DFT results

Task: estimate the HSE06 with spin-orbit coupling result for Au2P3 (space group No. 12).
Answer: HSE06 band gap reduction due to spin-orbit coupling 0.00 eV